HSE06 predicts that Cu3Zn(OH)6Cl2 [P-3m1, No. 164] has a calculated smallest direct gap of 4.02 eV.
HSE06 with spin–orbit coupling gives the interface of MgS1−xSex (x = 0.5625) with HgxZn1−xSe (x = 0.3125), pseudomorphic on InP(001) an Ec(Hg0.3125Zn0.6875Se) - Ec(MgS0.4375Se0.5625) of -1.310 eV, an Ev(MgS0.4375Se0.5625) - Ev(Hg0.3125Zn0.6875Se) of -1.207 eV, a calculated bandgap of MgS0.4375Se0.5625 of 3.729 eV and a calculated bandgap of Hg0.3125Zn0.6875Se of 1.212 eV.
r2SCAN gives Ba3PaTi2O9 [P-3m1] an atomic volume of 14.2 Å³/atom.
r2SCAN with HSE06 band edges gives the point defect K_Tl in KTlO2 [R-3m, No. 166] (in the growth that favours it most) (remark: further charges may be stable) a formation energy (charge -1, Fermi level at VBM) of 3.97 eV and a formation energy (charge -2, Fermi level at VBM) of 5.17 eV.
HSE06 predicts that Mg2Ge2As3P [C2, No. 5] has a calculated Eg of 1.77 eV.
r2SCAN gives Ni2RhP [Cmcm, No. 63] an electric field gradient Vzz at P of -0.40 ×10²¹ V/m² and a quadrupole asymmetry parameter for phosphorus of 0.19.
r2SCAN+rVV10 predicts that a film of Im-3m V(110) on C2/m Al2O3(100) (remark: this method failed a lab check: work of separation) has a work of separation of 1.02 J m⁻².
mBEEF gives ScRhZn3Cd [R3m, No. 160] (remark: doubtful: the cell and its end members may not have kept one structure) an enthalpy of mixing ΔH_mix from the F-43m end members ScRhZn4 and ScRhCd4 of 34.86 meV/atom.